DFT results

Within GGA-PBEsol, AgNi4Sn [No. 216] is found to have a unit-cell volume of 310.6 Å³ and a number of atoms in the cell of 24. CdZnNb2O7 [C2] was studied in GGA-PBEsol, where its unit-cell volume (Z = 2) equals 314.9 Å³. Within PET-MAD-S 1.6 (machine-learned potential), SnGeSi [No. 6] is found to have a unit-cell volume (Z = 4) of 308.6 Å³ and a volume per atom of 25.72 Å³. Cs2BeTi3O8 [No. 7] was studied in r²SCAN, where its volume of the conventional unit cell (28 atoms) equals 510.4 Å³ and its volume per atom equals 18.23 Å³. In4GaP2Sb3 [No. 160] was studied in PET-OMat-S (machine-learned potential), where its conventional cell volume (hexagonal axes) equals 932.1 Å³ and its number of atoms in the cell equals 30. SnReS3Se [No. 12] was studied in rev-vdW-DF2, where its volume of the conventional unit cell (24 atoms) equals 502.7 Å³. Cd8TeSe7 [No. 216] was studied in HSE, where its cell volume equals 1901 Å³ and its number of formula units Z equals 4. Within rVV10, Nb3TeCl7 [No. 164] is found to have a unit cell volume (Z = 2) of 529.0 Å³. Within GGA-PBE, FePtPdNi [Pmmm] is found to have a volume of the unit cell (4 atoms) of 54.76 Å³. Within r²SCAN, NaNi3Te2O12 [No. 147] is found to have a unit cell volume (Z = 1) of 199.3 Å³. Within r²SCAN+rVV10, Cs2ZnInBi2 [Ibam] is found to have a cell volume of 912.7 Å³, a number of atoms in the cell of 24 and a volume per atom of 38.03 Å³. Within PET-MAD-S 1.6 (machine-learned potential), MgY2Zn3Cd [No. 8] is found to have a volume of the conventional unit cell of 292.8 Å³, a number of atoms in the cell of 14 and a volume per atom of 20.91 Å³. Within GGA-PBEsol, Fe3Ni2 [No. 139] is found to have a unit cell volume (Z = 2) of 110.5 Å³. ReMo2Mn [No. 216] was studied in MS2 (remark: not the ground state), where its unit cell volume equals 231.3 Å³, its number of atoms in the cell equals 16 and its volume per atom equals 14.46 Å³. Within HSE06+D3, Bi3SbTe6 [No. 160] is found to have a cell volume V (hexagonal axes) of 957.0 Å³, a number of formula units Z of 3 and a volume per atom of 31.90 Å³. Ti5C3O2 [No. 12] was studied in r²SCAN, where its cell volume (40 atoms) equals 400.4 Å³. VOCl2 [No. 40] was studied in r²SCAN+U, where its cell volume V (16 atoms) equals 317.9 Å³ and its volume per atom equals 19.87 Å³. Within r²SCAN+rVV10, Sc4Se3S [No. 65] is found to have a unit cell volume of 312.6 Å³ and a number of formula units Z of 2. Ti2WCo3AlGe2 [Pm] was studied in r²SCAN (remark: doubtful), where its cell volume (9 atoms) equals 121.4 Å³. Within GGA-PBEsol, La2CrRu3P4 [No. 115] is found to have a unit cell volume (Z = 1) of 164.9 Å³. Within r²SCAN+rVV10, La2YZrO [P4/mmm] is found to have a unit cell volume of 124.9 Å³, a number of atoms in the cell of 5 and a volume per atom of 24.99 Å³. Within GGA-PBEsol, NbO2 [No. 141] is found to have a unit cell volume of 139.7 Å³ and a number of atoms in the cell of 12. Within r²SCAN, MnFe4Ga [No. 2] is found to have a unit cell volume of 150.1 Å³ and a number of formula units Z of 2. Within SevenNet-l3i5 (machine-learned potential), Ru2PtAl3 [No. 123] is found to have a conventional cell volume of 82.85 Å³ and a number of formula units Z of 1. Gd2Be2O5 [C2/c] was studied in r²SCAN, where its volume of the conventional unit cell equals 377.6 Å³ and its number of atoms in the cell equals 36. MgSnO3 [R3m] was studied in rigid-ion Morse (force field), where its unit cell volume (hexagonal axes, 15 atoms) equals 176.5 Å³. Within GGA-PBE, Al5InGa2P2As6 [No. 6] is found to have a volume of the conventional unit cell of 382.6 Å³ and a number of formula units Z of 1. Within r²SCAN, ScNi2B [No. 180] is found to have a unit cell volume (12 atoms) of 144.5 Å³. CuAu-type PtNi was studied in OFR2, where its cell volume equals 25.80 Å³ and its number of formula units Z equals 1. Within GGA-PBEsol, ScP2S4I [No. 123] is found to have a unit cell volume (Z = 1) of 191.6 Å³ and a volume per atom of 23.95 Å³. Within HSE, Hf2Ti2O [No. 123] is found to have a unit cell volume of 80.59 Å³ and a number of formula units Z of 1. Within GGA-PBEsol, CaBi2 [No. 63] is found to have a unit-cell volume of 358.2 Å³ and a number of atoms in the cell of 12.